{"compound": "C2/m NbSb2(20-1) on I-42d AgAlTe2(110)", "method": "r²SCAN+rVV10", "minimum interfacial distance [angstrom]": 2.83, "interface dipole potential step ΔV [eV]": -0.04}
{"compound": "Pnma Ni3B(010) on F-43m BN(111)B", "method": "r²SCAN+rVV10", "minimum interfacial distance [angstrom]": 1.86, "interface dipole potential step ΔV [eV]": -0.66}
{"compound": "Pm-3m LiTl(110) on P212121 Ag2GeO3(001)", "method": "r²SCAN+rVV10", "minimum interfacial distance [angstrom]": 1.83, "interface dipole potential step ΔV [eV]": -2.19}
{"compound": "Cu3VSe4(100)/t-HfO2(001)", "method": "r²SCAN+rVV10", "minimum interfacial distance [angstrom]": 1.89}
{"compound": "OsAs2(101)/AlSb(100)", "method": "r²SCAN+rVV10", "minimum interfacial distance [angstrom]": 2.53, "interface dipole potential step ΔV [eV]": -0.358}
{"compound": "Ta2Se(001)/PbS(100)", "method": "r²SCAN+rVV10", "minimum interfacial distance [angstrom]": 3.35}
{"compound": "hexagonal La(0001)/Sr4P2O(001)", "method": "r²SCAN+rVV10", "minimum interfacial distance [angstrom]": 2.93, "interface dipole potential step ΔV [eV]": 1.34}
{"compound": "NbO(100)/BaGeO3(001)", "method": "r²SCAN+rVV10", "minimum interfacial distance [angstrom]": 2.00, "interface dipole potential step ΔV [eV]": 1.47}
{"compound": "Fm-3m Rh(110) on P31c Si3N4(10-10)", "method": "r²SCAN+rVV10", "minimum interfacial distance [angstrom]": 2.06, "interface dipole potential step ΔV [eV]": -1.39}
{"compound": "TiAl3(001)/La3TaO7(001), lattice match 2", "method": "r²SCAN+rVV10", "minimum interfacial distance [angstrom]": 1.89}
{"compound": "ScGe2(021)/MgI2(01-11)", "method": "r²SCAN+rVV10", "minimum interfacial distance [angstrom]": 2.75, "interface dipole potential step ΔV [eV]": -0.18}
{"compound": "ZrSi2(010)/MgO(100)", "method": "r²SCAN+rVV10", "minimum interfacial distance [angstrom]": 1.96}
{"compound": "P4/mmm PdHg(101) on P63mc ZnO(11-20)", "method": "r²SCAN+rVV10", "minimum interfacial distance [angstrom]": 2.33, "interface dipole potential step ΔV [eV]": -0.39}
{"compound": "Fm-3m Al(100) on R-3m Ca2PI(10-14), fit 4", "method": "r²SCAN+rVV10", "minimum interfacial distance [angstrom]": 2.37, "interface dipole potential step ΔV [eV]": 1.14}
{"compound": "Pa-3 PdAs2(100) on I4/mmm SnF4(001)", "method": "r²SCAN+rVV10", "minimum interfacial distance [angstrom]": 2.58, "interface dipole potential step ΔV [eV]": -1.83}
{"compound": "Ni3P(100)/Si(100), lattice match 2", "method": "r²SCAN+rVV10", "minimum interfacial distance [angstrom]": 2.24, "interface dipole potential step ΔV [eV]": 0.0453}
{"compound": "YZn(110)/ZnSe2(110)", "method": "r²SCAN+rVV10", "minimum interfacial distance [angstrom]": 2.39, "interface dipole potential step ΔV [eV]": -0.44}
{"compound": "trigonal GeO2(10-11)/RuSi(100)", "method": "r²SCAN+rVV10", "minimum interfacial distance [angstrom]": 1.69}
{"compound": "Fd-3m LiGa(110) on Fm-3m MgO(100)", "method": "r²SCAN+rVV10", "minimum interfacial distance [angstrom]": 1.94, "interface dipole potential step ΔV [eV]": 1.14}
{"compound": "Ta2N(10-10)/CdF2(110)", "method": "r²SCAN+rVV10", "minimum interfacial distance [angstrom]": 2.10, "interface dipole potential step ΔV [eV]": 0.429}
{"compound": "R-3m Bi(01-12) on P63mc MgTe(10-10)", "method": "r²SCAN+rVV10", "minimum interfacial distance [angstrom]": 3.22, "interface dipole potential step ΔV [eV]": -0.709}
{"compound": "HfIr3(110)/rhombohedral LaAlO3(10-14)", "method": "r²SCAN+rVV10", "minimum interfacial distance [angstrom]": 2.01, "interface dipole potential step ΔV [eV]": 0.370}
{"compound": "Ti2AlN(0001)/zinc-blende BN(111)A, lattice match 4", "method": "r²SCAN+rVV10", "minimum interfacial distance [angstrom]": 1.95, "interface dipole potential step ΔV [eV]": -2.22}
{"compound": "Ag2F(10-10)/InGaP2(100) [zincblende (110)]", "method": "r²SCAN+rVV10", "minimum interfacial distance [angstrom]": 2.16, "interface dipole potential step ΔV [eV]": 0.0764}